Q: What does r²SCAN+U give for triclinic MnInO5B (P-1, No. 2) (remark: the magnetic order is undecided)?
A: The largest atomic magnetic moment is 3.31 μ_B, the saturation magnetization is 0.43 T, the magnitude of the spin polarisation of the Fermi-level density of states is 100 % and the magnetic energy difference ΔE = E_other − EFM (lowest-energy other order) is 0.0 meV per magnetic atom.

Q: What does WC give for Hf2Ti2N4SO (Amm2)?
A: The hole effective mass (harmonic mean over directions) is 0.608 mₑ.

Q: What does HSEsol give for NaHoO2 (R-3m)?
A: The magnetic moment is 1.00 μB per atom.

Q: What does DFT (r2SCAN) give for tetragonal B2CS (I-42d, No. 122) (for T = 600 K)?
A: The 50% thermal conductivity accumulation frequency at 100 nm grain size is 289 cm-1 and the 90% thermal conductivity accumulation frequency at 100 nm grain size is 532 cm-1.

Task: estimate the DFT (r2SCAN) result for monoclinic Ba5P8 (C2/m, No. 12).
Answer: r2SCAN band gap without spin-orbit coupling 1.08 eV

Task: estimate the hybrid DFT (HSE06) result for cubic Mn4K3F12 (Im-3m, No. 229).
Answer: calculated band gap 0.00 eV

Task: estimate the r²SCAN+rVV10 result for BaTiO3(100) (P4mm)/CdS(100) (F-43m), lattice match 2.
Answer: work of interfacial separation 1.08 J/m2, smallest cross-interface atomic separation 2.17 Å and dipole-induced potential shift at the interface 0.369 eV

Task: estimate the hybrid DFT (HSE06) result for the (001) face of orthorhombic gadolinium scandate (Pnma, No. 62) (top layer 2 O, then O, from the bulk band edges).
Answer: surface electron affinity (EA) 0.46 eV

Q: What does DFT (r2SCAN) give for hexagonal Ni12Eu2P7 (P-6, No. 174)?
A: The saturation magnetization is 0.002 T and the spin polarization at the Fermi level is -5 %.

Q: What does DFT (r2SCAN) give for tetragonal Zn2PtIr (P4/mmm, No. 123)?
A: The shear modulus G is 75.8 GPa, the Young's modulus of elasticity is 203 GPa, the Poisson coefficient is 0.34, the density is 15.6 g/cc, the inverse volume compressibility is 215 GPa and the universal anisotropy is 1.4.

Task: estimate the r²SCAN with HSE06 band edges result for a phosphorus vacancy (V_P) in orthorhombic CdSiAsP (I2_12_12_1, No. 24) (at the defect's most favorable μ limit) (remark: further charges may be stable).
Answer: formation energy at the VBM for charge state -3 7.21 eV

Task: estimate the DFT (r2SCAN) result for the (100) face of cubic PdSi64 (P-43m, No. 215).
Answer: surface energy γ 1.48 J/m2

Task: estimate the DFT (r2SCAN) result for tetragonal AuPdSc (I4mm, No. 107).
Answer: L* (CIELAB colour) 66, CIE a* -10, color parameter b* -6 and CIELAB chroma C* 12

Task: estimate the DFT-PBEsol result for tetragonal RhReZr2 (P4/mmm, No. 123).
Answer: wavenumber of the lowest-lying optical phonon at the Brillouin zone centre (negative if imaginary) 120.2 cm-1

Q: What does DFT (r2SCAN) give for tetragonal NiCo2Ti3 (P4/mmm, No. 123)?
A: The Ti 3d PDOS per atom integrated over occupied states is 2.9, the occupied Ti 3d band centre relative to EF is -2.37 eV, the Co 3d PDOS per atom integrated over occupied states is 7.8, the occupied Co 3d band centre relative to EF is -2.72 eV, the Ni 3d PDOS per atom integrated over occupied states is 8.8 and the occupied Ni 3d band centre relative to EF is -2.62 eV.

Task: estimate the DFT (r2SCAN) result for tetragonal Sn3Pd4ScLa2 (P-4m2, No. 115).
Answer: abs(CQ) for Sc 22.0 MHz and highest Sc NQR frequency 4.72 MHz

Task: estimate the GLLB-SC result for CH3Cl3Sn (Pnma) (+3.6% shear strain between [001] and [010]).
Answer: hole effective mass (harmonic mean over directions) 1.548 mₑ

Q: What does DFT (r2SCAN) give for trigonal Al2Ga2MgLa (P-3m1, No. 164)?
A: The ΔHf is -0.43 eV/atom.

Q: What does DFT (r2SCAN) give for monoclinic MoTiGe4 (C2/m, No. 12)?
A: The shortest Mo–Ge distance is 2.70 Å, the Ge–Ge nearest-neighbor distance is 2.71 Å and the shortest Ti–Ge distance is 2.73 Å.

Q: What does DFT (r2SCAN) give for tetragonal GaIn4Ag3Ba2 (P-4m2, No. 115)?
A: The average Ba Bader charge is 1.27 e, the average Ag Bader charge is -0.65 e, the average In Bader charge is -0.07 e and the average Ga Bader charge is -0.34 e.

Q: What does DFT (r2SCAN) give for Sc6In2CN (P4/mmm) (2 + 2 superlattice)?
A: The mean atomic volume is 18.3 Å³/atom.

Task: estimate the r²SCAN with HSE06 band edges result for the a-HfO2–largely disordered Zr3Ru interface, with 7 O/nm² at the interface (remark: a learned potential made the glass; doubtful).
Answer: barrier height ΦBp 4.415 eV

Task: estimate the r²SCAN+D4+SOC result for C13H10N4Te5 (C2) (-1.5% biaxial strain in the (010) plane) (remark: doubtful).
Answer: average electron effective mass 2.45 mₑ

Task: estimate the rev-vdW-DF2+U result for stranskiite (Zn2CuAs2O8).
Answer: largest atomic spin magnetic moment 0.703 μ_B

Q: What does hybrid DFT (HSE06) give for rhombohedral SnFe2CaO6 (R3, No. 146)?
A: The maximum absolute local magnetic moment on Fe (atomic-sphere integration) is 3.99 μ_B.

Task: estimate the r²SCAN+rVV10 result for triclinic Na3BiO(OH)4·2H2O (P-1, No. 2).
Answer: shear modulus G 15.7 GPa, Young's modulus of elasticity 41.0 GPa, Poisson coefficient 0.30, density 3.66 g/cc, inverse volume compressibility 32.6 GPa and universal anisotropy 4.0

Task: estimate the DFT (r2SCAN) result for cubic Ca8N4S (F-43m, No. 216) (remark: signs depend on the cell's orientation).
Answer: lattice contribution to the linear electro-optic coefficient r41 0.99 pm/V

Task: estimate the DFT (r2SCAN) result for rhombohedral Rh2La3 (R-3c, No. 167).
Answer: principal EFG component Vzz at the La site 6.06 ×10²¹ V/m², ηQ(La) 0.81, abs(CQ) for La 30.2 MHz, highest La NQR frequency 6.02 MHz, principal EFG component Vzz at the Rh site -5.53 ×10²¹ V/m² and ηQ(Rh) 0.00

Task: estimate the DFT (r2SCAN) result for low-temperature lawsonite CaAl2Si2O7(OH)2·H2O (Pna2_1, No. 33).
Answer: n-type DOS effective mass 0.46 mₑ, NC (300 K) 7.9e+18 per cm³, gap to the next-higher conduction band 0.79 eV, hole mass 3.3 mₑ, hole DOS mass mdh 5.0 mₑ and hole effective density of states (Nv) at 300 K 2.8e+20 per cm³

Q: What does DFT (r2SCAN) give for orthorhombic RuNiCrMo (Pmmm, No. 47)?
A: The C44 is 170 GPa, the C55 is 164 GPa and the C66 is 178 GPa.

Task: estimate the DFT (r2SCAN) result for orthorhombic Ba3Li4As4 (Immm, No. 71) (for T = 300 K).
Answer: median mean free path of heat-carrying phonons 17 nm, median vg (heat carriers) 2.0 km/s and median heat-carrier lifetime 8.2 ps

Task: estimate the r²SCAN with the coupling to phonons result for LaNbSi3 (I4mm).
Answer: Sommerfeld constant γ from r2SCAN 15.35 mJ/(mol K²)